Computed values

Task: estimate the r2SCAN result for the neutral point defect V(As) (site 3 of 3) in In4GaP2As3 in P1 (30-atom supercell, elemental reference states).
Answer: formation enthalpy 2.93 eV

Task: estimate the r2SCAN result for NaRhGeO4 in Imma.
Answer: Vzz at the Na nucleus 0.88 ×10²¹ V/m², (Vxx − Vyy)/Vzz at the Na site 0.86, Na quadrupolar coupling constant CQ (absolute value) 2.21 MHz, highest-frequency Na NQR line 1.23 MHz, Vzz at the Rh nucleus 1.79 ×10²¹ V/m² and (Vxx − Vyy)/Vzz at the Rh site 0.30

Task: estimate the r2SCAN+U shifted to the HSE06 gap result for MnZrTaO6 in P4_2nm.
Answer: long-wavelength refractive index 2.16, high-frequency dielectric constant ε∞ 4.67, refractive index at 589 nm 2.23, zero-frequency electronic birefringence Δn(0) 0.193, Δn at 589 nm 0.210 and Abbe value 19

Q: What does r2SCAN give for Sc4HfAg3(100) surface in P4/mmm (top layer 4 Sc, then HfAg3)?
A: The work function φ is 3.12 eV.